First-principles data

We ran DFT (r2SCAN) on La4In3Si in No. 25 and found that its energy above the hull (EAH) is 34 meV/atom, its energy of cohesion is 4.11 eV per atom, its Fermi-level density of states is 0.51 per eV per atom, its γ_bare is 9.52 mJ/(mol K²) and its mass density is 6.13 g/cm3.